{"formula": "RuOsIr2", "sg": "R-3", "xc": "r2SCAN", "mean atomic volume [Å3/atom]": 14.0}
{"formula": "rocksalt BaS", "xc": "GLLB-SC", "calculated direct band gap [eV]": 4.465, "experimental value": "smallest direct gap = 3.94 eV (NaCl type, single crystal, 2 K, direct gap at X point)"}
{"formula": "Mg3BiSb", "sg": "C2/m", "xc": "LAK", "remark": "doubtful: it includes the strain energy of another functional's geometry", "formation energy per atom [eV per atom]": -0.20}
{"formula": "TmPt2B", "sg": "P6222", "xc": "PBE", "shear modulus G [GPa]": 52.6, "tensile modulus [GPa]": 143}
{"formula": "ScGa2N3", "sg": "Cmc21", "xc": "HSE06", "magnetization M [Bohr magnetons per atom]": 0.00}
{"formula": "HoPd2Pb", "sg": "P63/mmc", "xc": "r2SCAN", "formation energy per atom [eV per atom]": -0.75}
{"formula": "Cs3RbLi2In2Cl12", "sg": "R3m", "xc": "SevenNet-0 (machine-learned potential)", "transverse acoustic velocity vT in polycrystalline form [km/s]": 1.264, "Debye temperature (elastic) [K]": 137.1}
{"formula": "ordered Sc0.25In0.5Ga0.25N", "sg": "P3m1", "case": "+1.2% biaxial strain parallel to (0001)", "xc": "WC", "hole effective mass mh* harmonically averaged over directions [m₀]": 0.695}
{"formula": "NaBrF2", "sg": "I-4m2", "xc": "r2SCAN", "magnetization M [Bohr magnetons per atom]": 0.00}
{"formula": "RbLuTiO4", "sg": "P21/m", "xc": "PBE", "formation energy per atom [eV per atom]": -2.89}
{"formula": "BaTeS", "sg": "Cmcm", "xc": "PBE", "magnetization M [Bohr magnetons per atom]": 0.00}
{"formula": "Cu2Al3", "sg": "P-3m1", "case": "-1% biaxial strain parallel to (0001)", "xc": "PBEsol", "300 K lattice-scattering resistivity in the basal plane [μΩ cm]": 6.323, "phonon-induced electrical resistivity in the c direction at 300 K [μΩ cm]": 8.032, "total EPC strength λ": 0.233, "electron mean free path λ (300 K) [nm]": 20.97}
{"formula": "Mn2Sc7S10", "sg": "C2/m", "xc": "r2SCAN", "maximum on-site magnetic moment [Bohr magnetons]": 4.20, "Js [T]": 0.00, "abs((N_↑ − N_↓)/(N_↑ + N_↓)) at EF [%]": 0.0, "energy of the lowest non-ferromagnetic order relative to the ferromagnetic state [meV per magnetic atom]": -8}
{"formula": "chalcopyrite LiGaTe2", "case": "1 GPa", "xc": "PBEsol", "elastic tensor component C13 [GPa]": 30.40, "elastic tensor component C33 [GPa]": 45.71, "elastic tensor component C44 [GPa]": 18.59, "ν (Hill average)": 0.338, "longitudinal sound speed in the polycrystalline material [km/s]": 3.224, "transverse acoustic velocity vT in polycrystalline form [km/s]": 1.596}
{"formula": "B19 AuCd", "sg": "Pmma", "xc": "LDA", "magnetization M [Bohr magnetons per atom]": 0.00}
{"formula": "KAgAu2Se2", "sg": "P3121", "xc": "HSE06", "mean atomic volume [Å3/atom]": 31.3}